CsK2Mo3F12 in R-3m by r²SCAN+U → formation energy -2.88 eV per atom
CrMnNb2 in #225, uniaxially strained by +2% along [001] by GGA-PBEsol → volume 14.3 Å³ per atom